Simulation summary

Calculations on CuSbF2Br2 in P4mm with DFT-LDA yield a unit cell volume (Z = 1) of 112.4 Å³ and a volume per atom of 18.74 Å³.

Calculations on ordered PdSn0.5Ge0.5 in Pbcm, #57 with r2SCAN meta-GGA yield a unit cell volume of 291.7 Å³ and a number of atoms in the cell of 16.

With PET-OMAD-S (machine-learned potential), we obtain for AlZn2AgSe4 in I-42m, #121 a unit cell volume of 371.3 Å³, a number of formula units Z of 2 and a volume per atom of 23.21 Å³.

Calculations on Ni3Ti in R-3m, #166 with DFT (PBE) yield a unit cell volume (hexagonal axes, Z = 15) of 705.6 Å³.

Calculations on Pb5SnSeTe2S3 in Pm, #6 with HSE06 hybrid DFT yield a unit cell volume (12 atoms) of 370.3 Å³.

Calculations on Pb2SnIn3Sb3 in R3, #146 with HSE06 hybrid DFT yield a unit cell volume (hexagonal axes, Z = 3) of 821.5 Å³.

Calculations on Rb2CsCl3 in P-3m1, #164 with HSE06 hybrid DFT yield a unit cell volume (Z = 1) of 233.9 Å³ and a volume per atom of 38.98 Å³.

Calculations on WRu in P4/mmm with DFT (PBE) yield a unit cell volume of 29.99 Å³, a number of atoms in the cell of 2 and a volume per atom of 14.99 Å³.